| crystal | space group | theory | remark | result |
|---|---|---|---|---|
| TiFeSb | F-43m | LDA | - | unit-cell volume 194.8 Å³; number of formula units Z 4 |
| Cu3SbS4 | Pmn2_1 | r2SCAN+rVV10 | - | unit-cell volume 305.4 Å³; number of formula units Z 2 |
| Zr2BAs | Cmcm | PET-OMat-S (machine-learned potential) | - | unit-cell volume (Z = 4) 271.2 Å³ |
| SrCaAlTaO6 | F-43m | GGA-PBEsol | - | unit-cell volume (40 atoms) 460.9 Å³; volume per atom 11.52 Å³ |
| Ag3Cu2Cl5 | C2/m | MACE-MPA-0 (machine-learned potential) | - | unit-cell volume 490.1 Å³; number of atoms in the cell 20; volume per atom 24.51 Å³ |
| LiSnAs | P6_3mc | PET-OMAD-S (machine-learned potential) | doubtful: it relaxed to a cell whose proportions differ from the given one's by over 8% | unit-cell volume (6 atoms) 127.2 Å³ |
| NbIr2Rh | Cmcm | GGA-PBEsol | - | unit-cell volume (16 atoms) 231.8 Å³ |
| SbPO4 | Cmcm | MACE-MPA-0 (machine-learned potential) | - | unit-cell volume 360.3 Å³; number of atoms in the cell 24; volume per atom 15.01 Å³ |
| Li2TaNbO6 | Fm-3m | PET-OMat-S (machine-learned potential) | - | unit-cell volume 502.0 Å³; number of formula units Z 4; volume per atom 12.55 Å³ |
| UFe2P2 | I4/mmm | r²SCAN | - | unit-cell volume 142.5 Å³; number of atoms in the cell 10 |
| Sc5Ge3 | P6_3/mcm | rev-vdW-DF2 | - | unit-cell volume (16 atoms) 317.6 Å³ |
| CaAu4As2 | R-3m | SOGGA | - | unit-cell volume (hexagonal axes, 21 atoms) 396.8 Å³ |
| Nb8Cu | I4/mmm | GGA-PBEsol | - | unit-cell volume 304.9 Å³; number of atoms in the cell 18; volume per atom 16.94 Å³ |
| Ti2O3(TeO3) | P2_1 | r2SCAN+D4 | - | unit-cell volume 217.8 Å³; number of atoms in the cell 18 |
| BaIn2Sn6 | Immm | r²SCAN | - | unit-cell volume 578.9 Å³; number of atoms in the cell 18; volume per atom 32.16 Å³ |
| Li2Ba3H4OCl2 | I4/mmm | r²SCAN | - | unit-cell volume (Z = 2) 429.1 Å³ |
| Pb2HfTiO6 | Amm2 | PW91 | - | unit-cell volume 279.4 Å³; number of formula units Z 2 |
| CsCuC2 | P4/mmm | vdW-DF3-opt2 | - | unit-cell volume (Z = 1) 109.0 Å³; volume per atom 27.26 Å³ |
| rutile TiO2 | P4_2/mnm | CHGNet 0.3.0 (machine-learned potential) | - | unit-cell volume 64.16 Å³; number of atoms in the cell 6 |
| KHgBr3 | R3c | PET-OMat-S (machine-learned potential) | - | unit-cell volume (hexagonal axes) 1034 Å³; number of formula units Z 6 |
| CaPd2As | Pnma | r²SCAN | - | unit-cell volume 296.3 Å³; number of atoms in the cell 16; volume per atom 18.52 Å³ |
| double perovskite Ba2MnWO6 | - | HSE | - | unit-cell volume 551.6 Å³; number of formula units Z 4 |
| MgZnO2 | P3m1 | r²SCAN | - | unit-cell volume 47.23 Å³; number of formula units Z 1 |
| SbSeI | Pnma | B3LYP | it relaxed far from the starting structure | unit-cell volume 544.2 Å³; number of atoms in the cell 12 |
| InCu | P4/mmm | r²SCAN | - | unit-cell volume 34.09 Å³; number of atoms in the cell 2 |
| BaS | F-43m | PET-OMAD-S (machine-learned potential) | - | unit-cell volume (8 atoms) 338.3 Å³; volume per atom 42.29 Å³ |
| Gd4O4Se3 | Amm2 | GGA-PBE | - | unit-cell volume (22 atoms) 416.5 Å³ |
| Cd8SnSi3O16 | C222 | HSE | - | unit-cell volume 736.4 Å³; number of formula units Z 2 |
| V6CrOs4Ru | Imm2 | GGA-PBEsol | - | unit-cell volume (24 atoms) 313.6 Å³ |
| Ba2Ga3Si | Amm2 | GGA-PBEsol | - | unit-cell volume 322.5 Å³; number of atoms in the cell 12; volume per atom 26.88 Å³ |
| L10 CoPt | P4/mmm | HSEsol | doubtful: the cell isn't fully relaxed | unit-cell volume (Z = 1) 27.57 Å³ |
| GeSiN2O | P2_1 | GGA-PBE | - | unit-cell volume (Z = 2) 132.0 Å³; volume per atom 13.20 Å³ |